| compound | symmetry | case | functional | remark | result |
|---|---|---|---|---|---|
| TaTi2W3C3 | P3m1 | - | AM05 | - | calculated energy band gap 0.0 eV |
| SrPt4P6 | C2/c | - | DFT (r2SCAN) | - | theoretical density 9.15 g cm⁻³; energy relative to the most stable decomposition products -25 meV per atom; E_coh 5.01 eV per atom |
| non-crystalline Ta28.57O71.43 (at.%) | - | C interstitial (C_i) | hybrid DFT (HSE06) | this method missed its lab check; a learned potential made the glass | trap level σ over sites (vertical transition +3 → +4, energies from Ev) 1.51 eV; trap level σ over sites (vertical transition +1 → +2, energies from Ev) 0.42 eV; trap level σ over sites (vertical transition 0 → +1, energies from Ev) 0.67 eV; trap level σ over sites (vertical transition -1 → 0, energies from Ev) 0.55 eV; trap level σ over sites (vertical transition -1 → -2, energies from Ev) 0.25 eV; trap level σ over sites (vertical transition -2 → -1, energies from Ev) 0.47 eV |
| La8As3NS3 | R-3m | - | r²SCAN+rVV10 | - | ΔEf -1.9 eV per atom |
| Ag3P11 | Cm | substitutional Se impurity at the P site (Se_P), site 2a at 0.81 0 0.04, in the growth that favours it most | r²SCAN with HSE06 band edges | - | formation energy (charge +1, Fermi level at VBM) 0.14 eV; formation energy (charge 0, Fermi level at VBM) 1.05 eV; formation energy (charge -1, Fermi level at VBM) 2.09 eV; formation energy (charge -2, Fermi level at VBM) 4.04 eV; formation energy (charge -3, Fermi level at VBM) 5.57 eV |
| Y4BiSe2 | Cmcm | - | r²SCAN+rVV10 | - | calculated energy band gap 0.0 eV |
| ZrS2I2 | C2/m | - | r²SCAN+rVV10 | - | ΔEf -1.1 eV per atom |
| Sr6Te2S3Se | C2 | - | DFT (r2SCAN) | without LO-TO splitting | highest optical phonon frequency at Γ 226 cm⁻¹ |